First-principles data

formula	symmetry	case	method	remark	result
NiCaSi2O6 clinopyroxene	-	at 600 K	r2SCAN+U	-	a-axis κ_ph within one 100 nm crystallite 2.9 W/(m K); single-grain lattice thermal conductivity κ_l (b axis, 100 nm grain) 2.7 W/(m K); lattice thermal conductivity along the c axis within a single 100 nm grain 5.1 W/(m K)
Cu2Cr3GeS8	R-3m	at 300 K	r²SCAN	metallic, and in good metals electrons carry most of the heat; the lattice part leaves out scattering by electrons, so may be too high	a-axis κ_ph within one 100 nm crystallite 5.1 W/(m K); single-grain lattice thermal conductivity κ_l (b axis, 100 nm grain) 5.1 W/(m K); lattice thermal conductivity along the c axis within a single 100 nm grain 5.0 W/(m K)
MnCa2N3	No. 2	at 300 K	r²SCAN	-	a-axis κ_ph within one 100 nm crystallite 2.4 W/(m K); single-grain lattice thermal conductivity κ_l (b axis, 100 nm grain) 3.6 W/(m K); lattice thermal conductivity along the c axis within a single 100 nm grain 3.8 W/(m K)
Tb2Cu(SO4)2(OH)4	P21/c	at 300 K	r²SCAN	-	a-axis κ_ph within one 100 nm crystallite 1.9 W/(m K)
MnMg5Sb4	No. 156	at 300 K	r2SCAN+rVV10	-	a-axis κ_ph within one 100 nm crystallite 1.2 W/(m K); single-grain lattice thermal conductivity κ_l (b axis, 100 nm grain) 1.2 W/(m K); lattice thermal conductivity along the c axis within a single 100 nm grain 0.85 W/(m K)
BiMgO5As	No. 2	at 300 K	r²SCAN	-	a-axis κ_ph within one 100 nm crystallite 2.7 W/(m K); single-grain lattice thermal conductivity κ_l (b axis, 100 nm grain) 2.9 W/(m K); lattice thermal conductivity along the c axis within a single 100 nm grain 2.9 W/(m K)
MgZrNi2Sb2	I-42d	at 300 K	r²SCAN	-	a-axis κ_ph within one 100 nm crystallite 5.3 W/(m K); single-grain lattice thermal conductivity κ_l (b axis, 100 nm grain) 5.3 W/(m K); lattice thermal conductivity along the c axis within a single 100 nm grain 4.8 W/(m K)
Ba2CuZnO2Se2	P3m1	at 300 K	r²SCAN	-	a-axis κ_ph within one 100 nm crystallite 2.2 W/(m K); single-grain lattice thermal conductivity κ_l (b axis, 100 nm grain) 2.2 W/(m K); lattice thermal conductivity along the c axis within a single 100 nm grain 0.99 W/(m K)
Li3Ga(BO3)2	P-1	at 600 K	r²SCAN	-	a-axis κ_ph within one 100 nm crystallite 3.1 W/(m K); single-grain lattice thermal conductivity κ_l (b axis, 100 nm grain) 1.7 W/(m K); lattice thermal conductivity along the c axis within a single 100 nm grain 1.9 W/(m K)
InCuTeS	No. 24	at 300 K	r2SCAN+rVV10	-	a-axis κ_ph within one 100 nm crystallite 3.0 W/(m K); single-grain lattice thermal conductivity κ_l (b axis, 100 nm grain) 2.9 W/(m K); lattice thermal conductivity along the c axis within a single 100 nm grain 2.2 W/(m K)
VZn2BiO6	No. 2	at 300 K	r²SCAN	-	a-axis κ_ph within one 100 nm crystallite 1.5 W/(m K); single-grain lattice thermal conductivity κ_l (b axis, 100 nm grain) 1.6 W/(m K); lattice thermal conductivity along the c axis within a single 100 nm grain 1.2 W/(m K)
MgFeVP4O14	No. 1	at 300 K	r2SCAN+U	-	a-axis κ_ph within one 100 nm crystallite 2.7 W/(m K); single-grain lattice thermal conductivity κ_l (b axis, 100 nm grain) 2.2 W/(m K); lattice thermal conductivity along the c axis within a single 100 nm grain 2.0 W/(m K)
KCuZrS3	Cmcm	at 300 K	r²SCAN	-	a-axis κ_ph within one 100 nm crystallite 3.3 W/(m K); single-grain lattice thermal conductivity κ_l (b axis, 100 nm grain) 0.62 W/(m K); lattice thermal conductivity along the c axis within a single 100 nm grain 2.4 W/(m K)
KInSe2O6	No. 62	at 300 K	r²SCAN	-	a-axis κ_ph within one 100 nm crystallite 1.0 W/(m K); single-grain lattice thermal conductivity κ_l (b axis, 100 nm grain) 2.2 W/(m K); lattice thermal conductivity along the c axis within a single 100 nm grain 0.97 W/(m K)
NdCsS2	No. 194	at 300 K	r2SCAN+rVV10	-	a-axis κ_ph within one 100 nm crystallite 3.0 W/(m K); single-grain lattice thermal conductivity κ_l (b axis, 100 nm grain) 3.0 W/(m K); lattice thermal conductivity along the c axis within a single 100 nm grain 1.4 W/(m K)
Mg2CdSe3	Cc	at 300 K	r2SCAN+rVV10	-	a-axis κ_ph within one 100 nm crystallite 2.8 W/(m K); single-grain lattice thermal conductivity κ_l (b axis, 100 nm grain) 2.4 W/(m K); lattice thermal conductivity along the c axis within a single 100 nm grain 2.9 W/(m K)
YbBO3	No. 167	at 300 K	r²SCAN	-	a-axis κ_ph within one 100 nm crystallite 3.9 W/(m K); single-grain lattice thermal conductivity κ_l (b axis, 100 nm grain) 3.9 W/(m K); lattice thermal conductivity along the c axis within a single 100 nm grain 4.0 W/(m K)
alpha-AuTi	-	at 600 K	r²SCAN	metallic, and in good metals electrons carry most of the heat; by r2SCAN, their part is 46 W/(m K) at 300 K; the lattice part leaves out scattering by electrons, so may be too high	a-axis κ_ph within one 100 nm crystallite 3.9 W/(m K); single-grain lattice thermal conductivity κ_l (b axis, 100 nm grain) 3.9 W/(m K); lattice thermal conductivity along the c axis within a single 100 nm grain 2.6 W/(m K)
BaY2F8	C2/m	at 600 K	r²SCAN	-	a-axis κ_ph within one 100 nm crystallite 1.6 W/(m K); single-grain lattice thermal conductivity κ_l (b axis, 100 nm grain) 1.4 W/(m K); lattice thermal conductivity along the c axis within a single 100 nm grain 1.7 W/(m K)
MnIrS3	R-3	at 300 K	r²SCAN	metallic, and in good metals electrons carry most of the heat; the lattice part leaves out scattering by electrons, so may be too high	a-axis κ_ph within one 100 nm crystallite 4.2 W/(m K); single-grain lattice thermal conductivity κ_l (b axis, 100 nm grain) 4.2 W/(m K); lattice thermal conductivity along the c axis within a single 100 nm grain 2.5 W/(m K)
V2Ni2SrO8	No. 110	at 300 K	r2SCAN+U	-	a-axis κ_ph within one 100 nm crystallite 1.5 W/(m K); single-grain lattice thermal conductivity κ_l (b axis, 100 nm grain) 1.5 W/(m K); lattice thermal conductivity along the c axis within a single 100 nm grain 2.1 W/(m K)
MgFeC2O6	No. 2	at 300 K	r2SCAN+U	-	a-axis κ_ph within one 100 nm crystallite 8.1 W/(m K); single-grain lattice thermal conductivity κ_l (b axis, 100 nm grain) 7.9 W/(m K); lattice thermal conductivity along the c axis within a single 100 nm grain 7.0 W/(m K)
GdBO3	C2/c	at 300 K	r²SCAN	-	a-axis κ_ph within one 100 nm crystallite 3.7 W/(m K); single-grain lattice thermal conductivity κ_l (b axis, 100 nm grain) 3.4 W/(m K); lattice thermal conductivity along the c axis within a single 100 nm grain 4.1 W/(m K)
AlNaK2O3	No. 67	at 300 K	r²SCAN	-	a-axis κ_ph within one 100 nm crystallite 4.5 W/(m K); single-grain lattice thermal conductivity κ_l (b axis, 100 nm grain) 2.2 W/(m K); lattice thermal conductivity along the c axis within a single 100 nm grain 2.1 W/(m K)